Within r2SCAN, CsVO2(NO3)2 (P212121) is found to have an energy above the convex hull of 0.0 meV/atom, an energy of cohesion of 4.38 eV/atom and a mass per unit volume of 2.87 g/cm³.
Sr7CaTi8O24 (Pm-3m) was studied in r2SCAN, where its energy above the convex hull equals 9 meV/atom, its energy of cohesion equals 6.45 eV/atom and its mass per unit volume equals 4.97 g/cm³.
Within r²SCAN+rVV10, SrAl4Te7 (Pmn21) is found to have an energy above the convex hull of 57 meV/atom, an energy of cohesion of 3.62 eV/atom, a mass per unit volume of 4.43 g/cm³ and a formation energy per atom including spin-orbit coupling of -0.735 eV/atom.
V4O5F7 (P1) was studied in r²SCAN+U, where its energy above the convex hull equals 10 meV/atom and its mass per unit volume equals 3.51 g/cm³.
Sc2CrNpO8 (Cmmm) was studied in r2SCAN, where its energy above the convex hull equals 70 meV/atom, its energy of cohesion equals 6.32 eV/atom, its mass per unit volume equals 5.92 g/cm³ and its formation energy per atom including spin-orbit coupling equals -3.129 eV/atom.
FrCeAuSe3 (Cmcm) was studied in r²SCAN+rVV10, where its energy above the convex hull equals 0.0 meV/atom, its mass per unit volume equals 7.20 g/cm³ and its formation energy per atom including spin-orbit coupling equals -1.398 eV/atom.
Within r²SCAN+rVV10, LaCuTe2 (P21/c) is found to have an energy above the convex hull of 102 meV/atom, an energy of cohesion of 4.47 eV/atom, a mass per unit volume of 6.60 g/cm³ and a formation energy per atom including spin-orbit coupling of -1.122 eV/atom.
strontium thioaluminate (SrAl2S4) (Cccm) was studied in r2SCAN, where its energy above the convex hull equals 9 meV/atom, its energy of cohesion equals 4.66 eV/atom and its mass per unit volume equals 2.70 g/cm³.
K2TaCl4F2 (C2/m) was studied in r²SCAN+rVV10, where its energy above the convex hull equals 16 meV/atom, its energy of cohesion equals 4.35 eV/atom, its mass per unit volume equals 3.48 g/cm³ and its formation energy per atom including spin-orbit coupling equals -2.435 eV/atom.
Within r²SCAN+U, CuCoP2O7 (P1) is found to have an energy above the convex hull of 25 meV/atom and a mass per unit volume of 4.08 g/cm³.
RbGdBeS3 (Cmcm) was studied in r²SCAN+rVV10, where its energy above the convex hull equals 58 meV/atom, its energy of cohesion equals 4.82 eV/atom and its mass per unit volume equals 3.91 g/cm³.
Sc6MoO12 (R-3) was studied in r2SCAN, where its energy above the convex hull equals 9 meV/atom, its energy of cohesion equals 6.86 eV/atom and its mass per unit volume equals 4.31 g/cm³.
Within r2SCAN, Ti2Ir2BiAs (Pm) is found to have an energy above the convex hull of 69 meV/atom, an energy of cohesion of 5.53 eV/atom, a mass per unit volume of 11.23 g/cm³ and a formation energy per atom including spin-orbit coupling of -0.697 eV/atom.
hexagonal gadolinium oxysulfide (P-3m1) was studied in r2SCAN, where its energy above the convex hull equals 0.0 meV/atom, its energy of cohesion equals 6.76 eV/atom and its mass per unit volume equals 7.33 g/cm³. Experimentally, it has a density of 7.34 g/cm³.
Within r²SCAN+rVV10, Fr2FeTe2 (Ibam) is found to have an energy above the convex hull of 45 meV/atom, a mass per unit volume of 5.86 g/cm³ and a formation energy per atom including spin-orbit coupling of -0.807 eV/atom.
Within r2SCAN, K3InSi2O7 (P63/mmc) is found to have an energy above the convex hull of 0.0 meV/atom, an energy of cohesion of 5.13 eV/atom and a mass per unit volume of 3.48 g/cm³.
Within r2SCAN, monoclinic zinc metasilicate pyroxene is found to have an energy above the convex hull of 28 meV/atom, an energy of cohesion of 5.40 eV/atom and a mass per unit volume of 4.24 g/cm³. Measurements on ZnSiO3 (ilmenite, R-3) find a density of 5.253 g/cm³ (X-ray density, powder X-ray diffraction).
Sr5Cu2 (C2/c) was studied in r2SCAN, where its energy above the convex hull equals 66 meV/atom, its energy of cohesion equals 2.37 eV/atom and its mass per unit volume equals 3.43 g/cm³.
Ba2SrSb2 (P21/c) was studied in r²SCAN+rVV10, where its energy above the convex hull equals 50 meV/atom, its energy of cohesion equals 3.63 eV/atom, its mass per unit volume equals 4.61 g/cm³ and its formation energy per atom including spin-orbit coupling equals -1.237 eV/atom.
Within r2SCAN, Ca2BiSbO6 (R-3) is found to have an energy above the convex hull of 56 meV/atom, an energy of cohesion of 4.82 eV/atom, a mass per unit volume of 5.98 g/cm³ and a formation energy per atom including spin-orbit coupling of -2.164 eV/atom.
Within r2SCAN, K3Li2IO6 (C2/m) is found to have an energy above the convex hull of 22 meV/atom, an energy of cohesion of 3.49 eV/atom, a mass per unit volume of 3.18 g/cm³ and a formation energy per atom including spin-orbit coupling of -1.480 eV/atom.
Within r2SCAN, Li3CuS2 (Ibam) is found to have an energy above the convex hull of 7 meV/atom, an energy of cohesion of 3.60 eV/atom and a mass per unit volume of 2.57 g/cm³.
Within r²SCAN+rVV10, C12H13N5O2 (P-1) is found to have an energy above the convex hull of 247 meV/atom, an energy of cohesion of 4.88 eV/atom and a mass per unit volume of 1.50 g/cm³.
Within r²SCAN+rVV10, Na2CaCeTe4 (P2/m) is found to have an energy above the convex hull of 33 meV/atom, an energy of cohesion of 3.80 eV/atom, a mass per unit volume of 4.77 g/cm³ and a formation energy per atom including spin-orbit coupling of -1.447 eV/atom.